First-principles data

LaAuCuGa (space group R3m) was studied in HSE12s+SOC, where its unit cell volume (hexagonal axes) equals 256.4 Å³, its number of formula units Z equals 3 and its volume per atom equals 21.36 Å³. monoclinic Nb1 S6 Se2 Sn3 (space group Cm, no. 8) was studied in DFT (PBEsol), where its unit cell volume (24 atoms) equals 567.4 Å³. Within MACE-MPA-0 (machine-learned potential), monoclinic As1 Ga3 In3 P5 (space group Pm, no. 6) is found to have a unit cell volume of 609.3 Å³ and a number of formula units Z of 2. Within r²SCAN+D3(BJ), cubic lithium disulfide (space group F4̄3m, no. 216) is found to have a unit cell volume of 159.7 Å³, a number of atoms in the cell of 8 and a volume per atom of 19.96 Å³. Within r2SCAN meta-GGA, Nb3VIr4 (space group I4/mmm) is found to have a unit cell volume of 245.8 Å³ and a number of atoms in the cell of 16. Within r2SCAN meta-GGA, hexagonal Ge1 Ru3 Si2 Ti3 (space group P6̄, no. 174) is found to have a unit cell volume (9 atoms) of 129.6 Å³. Within DFT (PBEsol), Fe3Ag (space group Pm-3m) is found to have a unit cell volume (4 atoms) of 50.33 Å³ and a volume per atom of 12.58 Å³. Within DFT-LDA, tetragonal Ge1 La1 Nb1 O8 Si1 (space group I4̄m2, no. 119) is found to have a unit cell volume (24 atoms) of 285.0 Å³ and a volume per atom of 11.87 Å³. cubic HfMn intermetallic (space group Pm3̄m, no. 221) was studied in r2SCAN meta-GGA, where its unit cell volume (2 atoms) equals 35.68 Å³. PtNiCuAl3 (space group P4mm) was studied in MACE-MPA-0 (machine-learned potential), where its unit cell volume equals 78.99 Å³ and its number of formula units Z equals 1. Pb7Se6Te (space group C2/m) was studied in DFT (PBEsol), where its unit cell volume (Z = 2) equals 814.3 Å³ and its volume per atom equals 29.08 Å³. La3MgZn4 (space group R-3m) was studied in r2SCAN meta-GGA, where its unit cell volume (hexagonal axes) equals 589.7 Å³ and its number of atoms in the cell equals 24.